Simulation summary

compound, symmetry, functional, result
SnWS3Se, P3m1, rVV10, unit cell volume (Z = 1) 132.5 Å³
Mg4Pt2PdAu, R-3m, DFT-LDA, unit cell volume (hexagonal axes) 369.5 Å³; number of formula units Z 3; volume per atom 15.40 Å³
AlGa5Si6P6, Cm, r2SCAN meta-GGA, volume of the conventional unit cell (36 atoms) 729.2 Å³; volume per atom 20.26 Å³
Y3Cu4B4C3, I4/mmm, r2SCAN meta-GGA, cell volume 338.5 Å³; number of atoms in the cell 28
C54 titanium digermanide, -, rev-vdW-DF2, volume of the unit cell 386.7 Å³; number of formula units Z 8; volume per atom 16.11 Å³
V, Im-3m, DFT (PBEsol), unit cell volume 26.14 Å³; number of atoms in the cell 2; volume per atom 13.07 Å³
MgBNi3, Pm-3m, revTPSS, volume of the unit cell (5 atoms) 55.71 Å³
BaAgGa6, P4/mmm, DFT (PBEsol), unit cell volume 163.9 Å³; number of formula units Z 1
ScNbRh4, F-43m, vdW-DF-cx, unit cell volume (24 atoms) 374.3 Å³
CoCu, P-3m1, HSE06 hybrid DFT, cell volume 149.1 Å³; number of formula units Z 6; volume per atom 12.42 Å³
Hf2GeSiO8, R3m, MACE-MPA-0+D3(BJ) (machine-learned potential), volume of the conventional unit cell (hexagonal axes) 874.7 Å³; number of formula units Z 3
filled skutterudite BaOs4Sb12, -, r2SCAN+rVV10, volume of the conventional unit cell 821.8 Å³; number of atoms in the cell 34
Hf4PtZn, Cmmm, DFT (PBEsol), volume of the unit cell (12 atoms) 227.8 Å³; volume per atom 18.99 Å³
bismuth scandium oxide, P3m1, PET-OMat-S (machine-learned potential), conventional cell volume 69.13 Å³; number of atoms in the cell 5
Na2TeBr4I2, I4/m, r2SCAN meta-GGA, conventional cell volume 671.1 Å³; number of atoms in the cell 18
GeZrO3, Pm-3m, MACE-MPA-0 (machine-learned potential), conventional cell volume 71.75 Å³; number of formula units Z 1
SrFe4Sn6, Fmm2, r2SCAN meta-GGA, volume of the conventional unit cell (44 atoms) 944.2 Å³
Mg3Al2N4, P-3m1, HSE06 hybrid DFT, unit cell volume (Z = 1) 99.18 Å³
Tl2CuHgBr5, Cmc21, r2SCAN+rVV10, unit cell volume 1052 Å³; number of formula units Z 4; volume per atom 29.21 Å³
AgAlSnSe4, I-4, r2SCAN meta-GGA, conventional cell volume (Z = 2) 384.3 Å³
Ca7Ta16TeO48, Cm, r2SCANh, unit-cell volume (144 atoms) 1866 Å³; volume per atom 12.96 Å³
Ni3Se8, R-3, r2SCAN+rVV10, conventional cell volume (hexagonal axes) 625.7 Å³; number of atoms in the cell 33
Zn2Cd2S3Se, P4/mmm, DFT (PBEsol), cell volume (8 atoms) 148.8 Å³
Sc3Zr, Pm-3m, HSE06 hybrid DFT, unit-cell volume (Z = 1) 97.93 Å³